First-principles data

| formula | space group | case | method | remark | result |
|---|---|---|---|---|---|
| Sn6Fe6Mg | P6/mmm | - | DFT-r2SCAN | - | sizes of spin moments (with spin-orbit coupling, Fe) 2.70 μB |
| Mo2LaB6 | Immm | - | DFT-r2SCAN | - | quadrupole coupling size (Mo) 4.59 MHz; highest NQR line (Mo) 1.32 MHz |
| AlGa2Ca5 | I4/mcm | - | DFT-r2SCAN | - | formation energy -0.37 eV/atom |
| Ba2Cu2AlF11 | P32 | - | DFT-HSE06 | - | sizes of the largest moments within atomic spheres (Cu) 0.81 μB |
| C4H5N5O2 | P2_1/c | - | r2SCAN+SOC | - | valence spin splitting 0.00 meV; valence spin splitting coefficient α 0.00 eV Å; conduction spin splitting 0.00 meV; conduction spin splitting coefficient α 0.00 eV Å |
| rhombohedral Al2O3(01-12) on a bcc W(100) substrate | - | - | r2SCAN+rVV10 | this method missed its lab check | electronic permittivity of the film along the normal 3.11 |
| Y3Pt2AuIn3 | P-62m | - | DFT-r2SCAN | - | plasma frequency 3.90 eV; rms Fermi velocity 5.37 ×10⁵ m/s; resistivity times mean free path 19.4 ×10⁻¹⁶ Ω m²; lowest plasma frequency 2.87 eV; highest plasma frequency 5.41 eV; resistivity times mean free path along best axis 11.0 ×10⁻¹⁶ Ω m² |
| perovskite NbCaO3 | - | neutral Ca vacancy defect (v_{Ca}), Ca-rich | DFT-r2SCAN | - | unrelaxed formation energy 2.99 eV; change of net moment 0.0 μB |
| Ni3CoCa2As4 | P-4m2 | - | DFT-r2SCAN | - | states at the Fermi level 0.43 per eV per atom |
| Cu2OI | I-42d | - | DFT-r2SCAN | - | sizes of spin moments (with spin-orbit coupling, Cu) 0.32 μB; sizes of spin moments (with spin-orbit coupling, O) 0.17 μB; net spin moment (with spin-orbit coupling) 0.97 μB per formula unit |
| La2CaTe4 | Cmcm | - | r2SCAN+rVV10 | - | nearest neighbours (Ca–Te) 3.14 Å; nearest neighbours (La–Te) 3.15 Å |
| IrRhSrP2 | P3_221 | - | DFT-r2SCAN | - | field gradient Vzz (Sr) 3.12 ×10²¹ V/m²; field gradient's asymmetry (Sr) 0.86; quadrupole coupling size (Sr) 23.0 MHz; highest NQR line (Sr) 3.60 MHz; field gradient Vzz (Rh) 8.17 ×10²¹ V/m²; field gradient's asymmetry (Rh) 0.32 |
| Cu2Bi2YO4Se2 | I4/mmm | - | DFT-r2SCAN | - | width of hyperbolic range 0.42 eV; mean interband ε2 from 800 to 2500 nm 3.8 |
| Zr3AlN2(10-10) surface | P6_3/mmc | terminated by 0.5 Al (out of AlZr), with Zr (out of ZrN), N (out of ZrN), Al0.5Zr (out of AlZr) and ZrN beneath | DFT-r2SCAN | - | tensile surface stress averaged over directions 1.7 N/m |
| Pt11W3 | Amm2 | - | DFT-r2SCAN | - | electrons per atom (filled shells, W 5d) 4.8; band centre from the Fermi level (filled shells, W 5d) -3.72 eV; electrons per atom (filled shells, Pt 5d) 8.9; band centre from the Fermi level (filled shells, Pt 5d) -3.97 eV |
| Zn2Pd3La2 | Cmcm | - | DFT-r2SCAN | - | formation energy -0.75 eV/atom |
| GaCuRuMg | F-43m | - | DFT-r2SCAN | - | computed band gap 0.00 eV |
| Na2GaVF8 | Cmmm | - | r2SCAN+SOC | - | spin magnetisation 0.15 T |
| Cd2Pd5Cu | I4/mmm | - | SevenNet-l3i5 (machine-learned potential) | without LO-TO splitting | highest zone-center phonon 198 cm-1 |
| Li3CoMnO5 | C2/m | - | r2SCAN+U shifted to the HSE06 gap | - | refractive index at 589 nm (nearly perpendicular to the ab plane) 2.16; refractive index at 589 nm (along b) 2.36; refractive index at 589 nm (at 8° from a) 2.39 |
| Mn2NpGe2 | I4/mmm | - | DFT-r2SCAN | - | electrons per atom (filled shells, Ge 4s) 1.3; band centre from the Fermi level (filled shells, Ge 4s) -9.23 eV; electrons per atom (filled shells, Ge 4p) 3.2; band centre from the Fermi level (filled shells, Ge 4p) -3.20 eV |
| CaGeO3 | I41/a | Cr on Ge's site, site 4a at 0 0.25 0.12, in the growth that favours it most | r2SCAN with HSE06 band edges | further charges may be stable | formation energy with Fermi level at valence band top (charge +2) -3.86 eV |
| KNH2 | P21/m | - | r2SCAN+rVV10 | - | electrons per atom (filled shells, K 3p) 6.0; band centre from the valence band top (filled shells, K 3p) -13.00 eV; electrons per atom (filled shells, N 2p) 4.5; band centre from the valence band top (filled shells, N 2p) -2.40 eV; electrons per atom (filled shells, H 1s) 0.4; band centre from the valence band top (filled shells, H 1s) -5.67 eV |
| U2RaK2O7 | I4/mmm | - | r2SCAN+U | - | electron density of states mass 9.6 m_e; effective density of conduction states at 300 K 7.4e+20 per cm³; distance to the next conduction band of its spin 0.00 eV; hole density of states mass 38 m_e; effective density of valence states at 300 K 5.8e+21 per cm³; distance to the next valence band of its spin 0.00 eV |